- Co2Mo2NbB5 (Cmcm, #63): r²SCAN unit cell volume 377.2 Å³, number of formula units Z 4, volume per atom 9.430 Å³
- V2WC (Cmcm, #63): PBEsol unit cell volume (Z = 4) 178.3 Å³
- KI (Pm-3m): r2SCAN+rVV10 unit cell volume (2 atoms) 76.14 Å³
- dhcp Pd (P63/mmc): r²SCAN unit cell volume 60.02 Å³, number of atoms in the cell 4
- HfPbO3 (Cm, #8): PBE unit cell volume 294.4 Å³, number of formula units Z 4
- NiGe (P213): PET-OMat-S (machine-learned potential) unit cell volume 105.4 Å³, number of formula units Z 4, volume per atom 13.17 Å³
- K3CuSn2Si2 (Pmmn): HSE06 unit cell volume (16 atoms) 528.3 Å³
- In2S3 (Fddd, #70): r2SCAN+D3(BJ)-ATM unit cell volume (80 atoms) 1816 Å³
- Pd4NiIr (Amm2, #38): vdW-DF2 unit cell volume (Z = 2) 193.3 Å³
- pyrargyrite (Ag3SbS3) (R3c, #161): PET-OMAD-S (machine-learned potential) unit cell volume (hexagonal axes, 42 atoms) 893.7 Å³
- AlBNAs (P-6m2, #187): PBE+D3(BJ) unit cell volume 59.64 Å³, number of formula units Z 1
- Sn4Cu3 (R-3m, #166): r²SCAN unit cell volume (hexagonal axes, 21 atoms) 421.1 Å³
- HfZrO4 (P21): r2SCAN+rVV10 unit cell volume (12 atoms) 134.0 Å³, volume per atom 11.17 Å³
- CoRuNi2Cu8 (I4/mmm): r²SCAN unit cell volume 275.2 Å³, number of formula units Z 2
- TiHf3C4 (Pmmm, #47): PBEsol unit cell volume 93.49 Å³, number of formula units Z 1, volume per atom 11.69 Å³
- Co8FeHf3 (R-3m, #166): r²SCAN unit cell volume (hexagonal axes) 474.1 Å³, number of formula units Z 3